Calculated properties

According to r²SCAN+rVV10, Sr2PdBi3 (Pmm2) has an unscreened free-electron (Drude) plasma energy of 2.90 eV, a smallest principal value of unscreened ħω_p of 2.41 eV, a lowest plasmon energy of 10.35 eV, a plasmonic FOM (−Re ε/Im ε) at 633 nm of 0.11, a solar absorptance at zero transmittance of 51 % and a daylight transmittance of a 10 nm film of 32 %. At the r²SCAN level, Be<sub>2</sub>SnSiP<sub>4</sub> (I-4) shows an electron density-of-states effective mass of 0.37 m0, an effective density of states for electrons at T = 300 K of 5.7e+18 cm⁻³, a gap to the next-higher conduction band of 0.24 eV, a hole effective mass m<sub>h</sub>* of 0.35 m0, a m<sub>dh</sub>* of 0.88 m0 and an effective density of states at the valence band edge at 300 K of 2.1e+19 cm⁻³. At the r²SCAN level, ZrNb2O5 (P-1) shows a magnetic moment per atom of 0.0 μB/atom. According to a search for hops corrected in HSE06 (with a learned potential, which alone relaxed some or all structures), double perovskite Nd<sub>2</sub>CoMnO<sub>6</sub> (ion: O, by: vacancy, directions: 3) (remark: here with no correction for the supercell's size) has an O vacancy migration barrier for 3D diffusion (HSE06) of 1.07 eV. According to r²SCAN, SrAg<sub>4</sub>Al<sub>6</sub> (P-6m2) has a minimum silver–aluminum bond distance d<sub>min</sub> of 2.63 angstrom and a minimum strontium–silver bond distance d<sub>min</sub> of 3.38 angstrom. According to r²SCAN, RbTlBeF<sub>4</sub> (P2<sub>1</sub>/m) has a hole eff. mass (b direction) of 1.7 m0, a hole effective mass at 4° from the normal to the bc plane of 7.5 m0 and a hole effective mass at 4° from the c axis of 29 m0. At the r²SCAN level, a (01-12) slab of rhombohedral boron carbide (R-3m) (outermost layer B, subsurface 2 B) shows a specific surface energy of 2.5 J/m². According to r²SCAN, the (010) surface of alpha-PbO2-type GeO2 (Pbcn) (ending in 2 O over Ge) has a shift of the outer O atoms toward the vacuum, relative to the slab midplane of 0.10 angstrom. At the r²SCAN+rVV10 level, Na4BaBi2 (R-3m) shows a main component V<sub>zz</sub> of the EFG tensor at Ba of 0.99 ×10²¹ V/m², an electric field gradient asymmetry η at the barium nucleus of 0.00, a Ba quadrupolar coupling constant C<sub>Q</sub> (absolute value) of 5.65 MHz, a position of the highest-frequency peak in the barium NQR spectrum of 2.83 MHz, a main component V<sub>zz</sub> of the EFG tensor at Bi of 6.72 ×10²¹ V/m² and an electric field gradient asymmetry η at the bismuth nucleus of 0.00. According to r²SCAN+rVV10, Cs<sub>2</sub>PtI<sub>2</sub>Cl<sub>4</sub> (I4/mmm) has a valence-band separation E<sub>v1</sub> − E<sub>v2</sub> of 0.22 eV. At the r²SCAN level, a neutral vacant Mo site in ordered W<sub>0.25</sub>Mo<sub>0.75</sub> (R-3m) (Mo-rich) shows an energy of formation of 3.3 eV. At the r²SCAN level, Fe3Ni13 (P-6m2) shows a wavenumber of the lowest optical phonon at the Γ point of 107 1/cm and a highest Γ-point phonon frequency without LO–TO splitting of 306 1/cm. At the r²SCAN with HSE06 band edges level, interstitial O in Rb<sub>2</sub>Li<sub>2</sub>SiO<sub>4</sub> (P-1) shows a zero-phonon line (ZPL) for hole capture at q = -1 of 3.36 eV and a reorganization energy for hole capture by the q = -1 defect of 2.58 eV. At the HSE06 level, Ca<sub>2</sub>Ga<sub>2</sub>SiO<sub>6</sub>(OH)<sub>2</sub> (I-42m) shows a calculated smallest valence-to-conduction band separation at the same k-point of 5.54 eV. At the r²SCAN+rVV10 level, Sn<sub>2</sub>Sb (I4/mmm) shows a main component V<sub>zz</sub> of the EFG tensor at Sb of -3.78 ×10²¹ V/m², an electric field gradient asymmetry η at the antimony nucleus of 0.00, a Sb quadrupolar coupling constant C<sub>Q</sub> (absolute value) of 49.6 MHz and a position of the highest-frequency peak in the antimony NQR spectrum of 14.9 MHz. At the r²SCAN+rVV10 level, K<sub>2</sub>Ag<sub>2</sub>GeBr<sub>6</sub> (C2/m) shows an occupation n_4p per Ge atom of 1.6, an occupation n_4p per Br atom of 5.5 and a centroid of the occupied Br 4p PDOS (E<sub>VBM</sub> = 0) of -2.37 eV.